Formula	Space group	Functional	Result
Nd5Mg41	#87	r2SCAN	Mg–Mg nearest-neighbor distance 2.86 Å; Nd–Mg nearest-neighbor distance 3.40 Å
C10H10F6IN2P	#12	HSE06+D3(BJ)	ΔHf -0.70 eV atom⁻¹